{"compound": "monoclinic Sr2AuSn", "space_group": "P21/m, #11", "method": "r2SCAN", "ħω_p [eV]": 2.33, "√⟨v_F²⟩ [×10⁵ m/s]": 3.43, "ρλ [×10⁻¹⁶ Ω m²]": 33.0, "smallest intraband plasma frequency [eV]": 1.25, "maximum plasma frequency [eV]": 3.28, "resistivity–mean free path product along the best axis [×10⁻¹⁶ Ω m²]": 17.7}
{"compound": "monoclinic Zr2TaC2", "space_group": "C2/c, #15", "method": "PBEsol", "lowest ω_opt(Γ) (< 0 if imaginary) [1/cm]": 125.7}
{"compound": "rhombohedral Mg7S2Te5", "space_group": "R3m, #160", "method": "PBEsol", "mean atomic volume [Å³/atom]": 30.0}
{"compound": "amorphous Zr37Hf27Ti19La17 oxide", "method": "r2SCAN+rVV10", "remark": "a learned potential made the glass; this method failed its lab check; its conductivities tend to be low", "600 K thermal conductivity by the Allen-Feldman (AF) method [W/(m·K)]": 1.02}
{"compound": "tetragonal MgSnSb2", "space_group": "I-42d, #122", "system": "Sn interstitial (Sn(i))", "method": "r2SCAN+rVV10 with HSE06 band edges", "remark": "further charges may be stable", "N_unpaired (q = +2)": 0.00, "N_unpaired (q = +1)": 1, "N_unpaired (q = 0)": 0.00}
{"compound": "monoclinic ordered GaTe0.375Se0.625", "space_group": "Cm, #8", "system": "two-dimensional (2D) nanosheet, 2 layers", "method": "r2SCAN+D3(BJ)", "theoretical energy band gap [eV]": 1.56}
{"compound": "Fr3VOF5", "space_group": "I4mm", "method": "r2SCAN+U", "mean atomic volume [Å³/atom]": 22.1}
{"compound": "orthorhombic Cs6Ni5F16", "space_group": "Cmce, #64", "method": "r2SCAN+U", "energy above the ground-state hull [meV/atom]": 3, "theoretical density [g/cc]": 4.80}
{"compound": "trigonal RbMgAsI6", "space_group": "P312, #149", "method": "r2SCAN+rVV10 shifted to the HSE06 gap", "direct absorption edge (α = 1 μm⁻¹) [eV]": 3.25, "theoretical energy difference ΔE (absorption onset minus band gap) [eV]": 0.03, "direct absorption edge (α = 10 μm⁻¹) [eV]": 3.29, "α at 589 nm (direct transitions only) [per μm]": 0.00, "photovoltaic efficiency limit of a 0.5 μm film from direct optical transitions [%]": 2.5}
{"compound": "tetragonal BeCdSi2As4", "space_group": "I-4, #82", "method": "r2SCAN", "maximum Pockels coefficient r_max [pm/V]": 2.39, "max. electro-optic FOM (n³r) [pm/V]": 83.5, "max. EO figure of merit n³r/εr (εr parallel to the field) [pm/V]": 6.76}
{"compound": "orthorhombic Ti6NbCo5", "space_group": "Immm, #71", "method": "r2SCAN+SOC", "spin magnetisation [T]": 0.18}
{"compound": "orthorhombic Sr2Bi2O5", "space_group": "Pnma, #62", "system": "on the r2SCAN structure", "method": "B3LYP", "theoretical smallest direct gap [eV]": 3.73}
{"compound": "tetragonal V3Mo2Ru(110)", "space_group": "P4/mmm, #123", "system": "4.3 Å film", "method": "r2SCAN", "surface energy per unit area [J m-2]": 2.91}
{"compound": "monoclinic C10H12N2O6SZn", "space_group": "C2/c, #15", "method": "r2SCAN+rVV10", "energy above the ground-state hull [meV/atom]": 180, "atomisation energy per atom [eV per atom]": 4.78, "theoretical density [g/cc]": 1.91}
{"compound": "orthorhombic CoNiIr", "space_group": "Imm2, #44", "method": "r2SCAN", "magnetic moment at the Co site [Bohr magnetons]": 2.08, "magnetic moment at the Ni site [Bohr magnetons]": 0.78, "magnetic moment at the Ir site [Bohr magnetons]": 0.73}
{"compound": "C4H16Ga2MnN4S4", "space_group": "C2/c", "method": "r2SCAN+rVV10", "principal component of the electric field gradient at the manganese site [×10²¹ V/m²]": 6.39, "Mn quadrupolar asymmetry parameter ηQ": 0.60, "abs(CQ) for Mn [MHz]": 51.0, "highest Mn NQR frequency [MHz]": 14.4, "principal component of the electric field gradient at the gallium site [×10²¹ V/m²]": -2.32, "Ga quadrupolar asymmetry parameter ηQ": 0.94}
{"compound": "orthorhombic LiCrVO4", "space_group": "Imma, #74", "method": "r2SCAN+U", "enthalpy of formation [eV per atom]": -2.44}
{"compound": "monoclinic Bi6ZnO8(SO4)2", "space_group": "C2, #5", "method": "r2SCAN", "wavenumber ν̃ of the most intense IR line [1/cm]": 1060, "intensity of the strongest IR band [km/mol]": 2809, "total IR intensity [km/mol]": 21155, "highest infrared-active longitudinal optical mode frequency [1/cm]": 1191}
{"compound": "tetragonal CsAu3Ga4", "space_group": "P4/mmm, #123", "method": "r2SCAN+rVV10", "enthalpy of formation [eV per atom]": -0.21}
{"compound": "2H-WSe2", "system": "vacancy–Nb defect pair (VW–NbW)", "method": "HSE06", "remark": "shallow levels aren't counted", "most positive stable charge state [e]": 0, "min. stable charge state [e]": -3}
{"compound": "paraelectric SbSI", "space_group": "Pnma", "method": "r2SCAN+rVV10", "energy above the ground-state hull [meV/atom]": 0.0, "atomisation energy per atom [eV per atom]": 2.82, "theoretical density [g/cc]": 5.17, "energy of formation including the spin-orbit interaction [eV per atom]": -0.366, "measured": "density = 5.33 g/cm³ (308 K, X-ray); SbSI (phase not stated): formation enthalpy = -25.4 kcal/mol (vapour pressure measurement)"}
{"compound": "monoclinic AgZnGaS3", "space_group": "Cm, #8", "method": "r2SCAN", "conduction-band effective mass [m0]": 0.20}
{"compound": "hexagonal RhTe", "space_group": "P63/mmc, #194", "system": "dilute-limit Ba incorporation", "method": "r2SCAN", "remark": "it replaces Te", "dissolution energy at saturation [eV]": 2.93, "solute relaxation volume [Å³ per solute atom]": 12.4}
{"compound": "orthorhombic PbS", "space_group": "Cmcm, #63", "system": "interstitial In (In(i))", "method": "a hydrogen-like model (on r2SCAN+rVV10's band mass)", "remark": "a hydrogen-like estimate", "EC − ED (HSE06) [eV]": 0.00}
{"compound": "monoclinic LaVF5", "space_group": "C2/c, #15", "method": "r2SCAN+U and HSE06", "static εr": 6.5}
{"compound": "LaYAlSi", "space_group": "Amm2", "method": "r2SCAN", "bulk resistivity times mean free path along the axis where the product is largest [×10⁻¹⁶ Ω m²]": 39.0, "current spin polarization [%]": 29}
{"compound": "CaCu5-type SrPt5", "method": "r2SCAN", "G [GPa]": 75, "tensile modulus [GPa]": 197}
{"compound": "hexagonal InGaO3", "space_group": "P63/mmc, #194", "system": "+1.5% shear strain between [0001] and [11-20]", "method": "r2SCAN+D4", "theoretical lowest direct bandgap [eV]": 2.516, "measured": "unstrained InGaO3 (β-Ga2O3 type, C2/m): band gap = 3.3 eV (approximate)"}
{"compound": "tetragonal Rh2PdZn9", "space_group": "P4/mmm, #123", "method": "r2SCAN", "bandwidth of hyperbolic dispersion [eV]": 0.00, "mean imaginary part of the interband dielectric function from 800 to 2500 nm": 40}
{"compound": "BaAg2Se2", "space_group": "I4/mmm", "method": "PBEsol", "remark": "without LO-TO splitting", "ω_max(Γ) [1/cm]": 166}
{"compound": "tetragonal Zr2FePdSb2", "space_group": "I-42d, #122", "method": "r2SCAN", "static εr": 29.1}
{"compound": "InGaAl2N4", "space_group": "I-4", "method": "CHGNet 0.3.0 (machine-learned potential)", "lowest ω_opt(Γ) (< 0 if imaginary) [1/cm]": 163.0}